At the HSE06+D3 level, trigonal SiBiS3 (space group P-31m, no. 162) shows a unit-cell volume of 249.8 Å³ and a number of atoms in the cell of 10.
At the DFT-r2SCAN level, triclinic Ti7Ta8WC16 (space group P-1, no. 2) shows a cell volume (Z = 1) of 340.5 Å³ and a volume per atom of 10.64 Å³.
According to DFT-r2SCAN, calcite-type GaBO3 (space group R-3c) has a unit cell volume (hexagonal axes, 30 atoms) of 257.1 Å³.
According to DFT-r2SCAN, monoclinic Sc8Li3Mg (space group Cm, no. 8) has a unit cell volume of 553.2 Å³, a number of formula units Z of 2 and a volume per atom of 23.05 Å³.
According to DFT-HSE06, Rb2LiIrBr6 (space group P-3m1) has a unit cell volume (10 atoms) of 316.0 Å³ and a volume per atom of 31.60 Å³.
According to MACE-MPA-0+D3(BJ) (machine-learned potential), rhombohedral magnesium telluride (space group R-3m, no. 166) has a volume of the unit cell (hexagonal axes) of 385.2 Å³ and a number of formula units Z of 6.
According to DFT-r2SCAN, orthorhombic BiFeO4 (space group Cmmm, no. 65) has a cell volume V (12 atoms) of 144.5 Å³.
At the PBE+U level, monoclinic Ca3MnSi2O8 (space group C2/c, no. 15) shows a volume of the unit cell (56 atoms) of 709.0 Å³.